First-principles data

[r²SCAN] Ga3Al4P6Bi in R3m: unit-cell volume (hexagonal axes, 42 atoms) = 914.8 Å³, volume per atom = 21.78 Å³
[r²SCAN] Al3FeMo2 in R-3m: unit-cell volume (hexagonal axes, 18 atoms) = 251.3 Å³, volume per atom = 13.96 Å³
[GGA-PBE] bct tin in I4/mmm: unit-cell volume (2 atoms) = 55.42 Å³, volume per atom = 27.71 Å³
[r2SCAN+rVV10] Rb2Ta3Cl9 in C2/m: unit-cell volume (Z = 4) = 1454 Å³
[BEEF-vdW] Cd3Hg2S2Te3 in Imm2: unit-cell volume = 663.1 Å³, number of formula units Z = 2
[r2SCAN+rVV10] SnAlSbTe4 in R3m: unit-cell volume (hexagonal axes) = 638.1 Å³, number of formula units Z = 3
[GGA-PBE] ScNbSi2 in Pmn21: unit-cell volume = 132.5 Å³, number of formula units Z = 2
[HSE06+D3] InZnAgTe3 in C2221: unit-cell volume = 735.1 Å³, number of atoms in the cell = 24
[r²SCAN] LaCuPuS4 in P-1: unit-cell volume = 597.2 Å³, number of atoms in the cell = 28, volume per atom = 21.33 Å³
[r2SCAN+D3(BJ)-ATM] WScMg2SO5 in P1: unit-cell volume = 122.3 Å³, number of formula units Z = 1
[PET-OMat-S (machine-learned potential)] Ta2NiGe in P21/m: unit-cell volume (8 atoms) = 124.3 Å³, volume per atom = 15.53 Å³
[r2SCANh] V4SrO9 in P4/n: unit-cell volume (28 atoms) = 369.6 Å³
[GGA-PBEsol] Pb2AlZr5 in I4/mcm: unit-cell volume (Z = 4) = 693.4 Å³
[SevenNet-0 (machine-learned potential)] Ir2RhTa in P4/mmm: unit-cell volume (Z = 1) = 60.18 Å³, volume per atom = 15.05 Å³
[PET-OMat-S (machine-learned potential)] In3Sc5C4S4 in Cm: unit-cell volume = 512.8 Å³, number of atoms in the cell = 32, volume per atom = 16.03 Å³
[PET-MAD-S 1.6 (machine-learned potential)] RuV2Ti in Immm: unit-cell volume = 112.6 Å³, number of atoms in the cell = 8